Task: estimate the GGA-PBEsol result for monoclinic NaTlIn<sub>2</sub>ICl<sub>3</sub> (Pm, no. 6).
Answer: unit-cell volume 236.1 Å³, number of atoms in the cell 8 and volume per atom 29.51 Å³

Task: estimate the GGA-PBE result for orthorhombic KCu<sub>2</sub>NbSe<sub>4</sub> (Ama2, no. 40).
Answer: unit-cell volume (Z = 4) 867.5 Å³

Task: estimate the HSE06 result for orthorhombic In<sub>4</sub>NSb<sub>3</sub> (Pmm2, no. 25).
Answer: unit-cell volume (Z = 1) 231.3 Å³

Q: What does r²SCAN give for rhombohedral CaZn<sub>2</sub>TeO<sub>6</sub> (R3, no. 146)?
A: The unit-cell volume (hexagonal axes) is 353.1 Å³ and the number of formula units Z is 3.

Task: estimate the GGA-PBEsol result for triclinic BaSr<sub>2</sub>MgTe<sub>4</sub> (P-1, no. 2).
Answer: unit-cell volume (16 atoms) 560.2 Å³

Task: estimate the r²SCAN result for tetragonal Si<sub>3</sub>GeO<sub>8</sub> (P-4, no. 81).
Answer: unit-cell volume (12 atoms) 181.2 Å³

Q: What does MS0 give for orthorhombic Ba<sub>2</sub>Au<sub>3</sub>Ga (Pmm2, no. 25)?
A: The unit-cell volume (Z = 1) is 167.3 Å³.

Task: estimate the mBEEF result for cubic ScRhNiZn (F-43m, no. 216).
Answer: unit-cell volume 227.9 Å³, number of formula units Z 4 and volume per atom 14.24 Å³

Q: What does r²SCAN give for hexagonal YAuGa (P6<sub>3</sub>/mmc, no. 194)?
A: The unit-cell volume (Z = 2) is 124.7 Å³ and the volume per atom is 20.78 Å³.

Q: What does r²SCAN+rVV10 give for orthorhombic Tb<sub>6</sub>HgSe<sub>4</sub> (Cmcm, no. 63)?
A: The unit-cell volume is 1119 Å³ and the number of atoms in the cell is 44.

Q: What does r²SCAN give for tetragonal Ce<sub>2</sub>CdSb<sub>4</sub> (P-4m2, no. 115)?
A: The unit-cell volume is 207.8 Å³ and the number of formula units Z is 1.

Q: What does r²SCAN give for rhombohedral BaTa<sub>2</sub>As<sub>2</sub>O<sub>11</sub> (R-3m, no. 166)?
A: The unit-cell volume (hexagonal axes, 48 atoms) is 746.4 Å³ and the volume per atom is 15.55 Å³.

Q: What does r²SCAN give for orthorhombic TaMnGe (Pnma, no. 62)?
A: The unit-cell volume is 176.4 Å³ and the number of atoms in the cell is 12.

Q: What does r²SCAN+rVV10 give for monoclinic LaBi<sub>2</sub> (C2/m, no. 12)?
A: The unit-cell volume (12 atoms) is 384.4 Å³.

Task: estimate the MS-PBEl result for BaTiAs2 (P63/mmc).
Answer: unit-cell volume (8 atoms) 198.2 Å³ and volume per atom 24.78 Å³

Task: estimate the GGA-PBEsol result for trigonal CsK<sub>5</sub>Sb<sub>2</sub> (P3m1, no. 156).
Answer: unit-cell volume 350.4 Å³ and number of formula units Z 1

Task: estimate the r²SCAN+U result for orthorhombic CuCrO<sub>4</sub> (Cmcm, no. 63).
Answer: unit-cell volume (24 atoms) 282.0 Å³ and volume per atom 11.75 Å³

Q: What does GFN1-xTB (tight binding) give for rhombohedral GaB<sub>4</sub>N<sub>3</sub>P<sub>2</sub> (R3m, no. 160)?
A: The unit-cell volume (hexagonal axes, Z = 3) is 290.2 Å³.

Task: estimate the GGA-PBEsol result for hexagonal ScMgIn (P6<sub>3</sub>/mmc, no. 194).
Answer: unit-cell volume 129.1 Å³ and number of formula units Z 2

Task: estimate the r²SCAN+rVV10 result for C7H7IN2O3 (P-1).
Answer: unit-cell volume (Z = 2) 432.0 Å³ and volume per atom 10.80 Å³

Task: estimate the GGA-PBE result for trigonal CsSn<sub>2</sub>IrS<sub>6</sub> (P-31m, no. 162).
Answer: unit-cell volume (Z = 1) 310.5 Å³

Task: estimate the MACE-MPA-0 (machine-learned potential) result for KNaTeO3 (P3, No. 143).
Answer: unit-cell volume (12 atoms) 221.2 Å³

Task: estimate the r²SCAN result for triclinic Ag<sub>4</sub>Tl<sub>4</sub>S<sub>6</sub>TeSe (P1, no. 1).
Answer: unit-cell volume (16 atoms) 434.1 Å³

Q: What does HISS give for monoclinic Sr<sub>2</sub>Cd<sub>4</sub>AlInSi<sub>2</sub> (C2, no. 5)?
A: The unit-cell volume is 477.2 Å³ and the number of atoms in the cell is 20.

Q: What does MACE-MPA-0 (machine-learned potential) give for Nb5CN4 (P-6m2)?
A: The unit-cell volume is 110.8 Å³ and the number of formula units Z is 1.

Q: What does MACE-MPA-0 (machine-learned potential) give for C14 TiFe<sub>2</sub>?
A: The unit-cell volume (Z = 4) is 154.9 Å³.

Task: estimate the GGA-PBE result for zinc blende GaN.
Answer: unit-cell volume (Z = 4) 94.08 Å³ and volume per atom 11.76 Å³

Task: estimate the PET-MAD-S 1.6 (machine-learned potential) result for Ag2In2Zr2Te5Se (Pm).
Answer: unit-cell volume 348.8 Å³ and number of formula units Z 1

Task: estimate the GGA-PBEsol result for CuAgHgGeS4 (I-4).
Answer: unit-cell volume 333.9 Å³ and number of formula units Z 2

Q: What does r²SCAN give for orthorhombic LaMn<sub>2</sub>Ni<sub>3</sub> (Cmmm, no. 65)?
A: The unit-cell volume is 188.2 Å³, the number of atoms in the cell is 12 and the volume per atom is 15.68 Å³.

Task: estimate the vdW-DF2 result for cementite (Fe3C) (Pnma).
Answer: unit-cell volume 163.0 Å³, number of atoms in the cell 16 and volume per atom 10.19 Å³

Task: estimate the MS0 result for orthorhombic NbN (Cmcm, no. 63).
Answer: unit-cell volume 86.12 Å³ and number of formula units Z 4